Computed values

r2SCAN+U gives orthorhombic zinc iron fluoride ZnFeF4 (Cmmm) a net magnetic moment of 0.00 μB/formula unit. r2SCAN+rVV10 predicts that tetragonal barium magnesium telluride BaMgTe2 (I4/mcm) has a magnetic moment per formula unit of 0.00 μB. revTPSS predicts that orthorhombic nickel gallium boride Ni9GaB8 (Cmcm) has a net moment per formula unit of 0.00 μB. DFT-LDA gives monoclinic cadmium manganese telluride Cd2MnTe3 (Cm) a total magnetic moment of 0.00 μB/formula unit. r2SCAN meta-GGA gives hexagonal scandium cobalt telluride Sc6CoTe2 (P-62m) a total magnetic moment of 0.00 μB per formula unit. r2SCAN meta-GGA predicts that tetragonal TiSe (titanium monoselenide) (I41md) has a magnetic moment of 0.00 μB/formula unit. SCAN gives rhombohedral Co-Ni-Cu compound Co2NiCu (R3m) (remark: other calculations of this phase find no net moment) a total magnetic moment of 4.19 μB/formula unit. r2SCAN meta-GGA gives InTh4S3 (Pm-3m) a total spin moment of 0.00 μB/formula unit. r2SCAN meta-GGA predicts that trigonal potassium barium hydride K3BaH5 (P-3m1) has a total magnetic moment of 0.00 μB/formula unit. r2SCAN meta-GGA gives rhombohedral nickel copper aluminum silicide Ni3CuAl3Si (R3) a magnetic moment of 0.00 μB/formula unit. r2SCAN meta-GGA predicts that hexagonal Lu-Ru-Be compound LuRu3Be2 (P6/mmm) has a magnetic moment per formula unit of 0.00 μB. r2SCAN+U+rVV10 gives YCu3CrTc3O12 (R-3) a total spin moment per formula unit of 3.0 μB. r2SCANh predicts that baddeleyite-type hafnia has a net moment per formula unit of 0.00 μB. r2SCAN meta-GGA gives CsAuO2 (Cmcm) a total magnetic moment of 0.00 μB per formula unit. r2SCAN meta-GGA gives monoclinic barium tin sulfide BaSnS2 (P21/c) a total magnetic moment per formula unit of 0.00 μB. r2SCAN meta-GGA predicts that cubic barium strontium iron carbide BaSrFe2C6 (Fm-3m) (remark: another spin order may be lower) has a total magnetic moment of 7.38 μB/formula unit.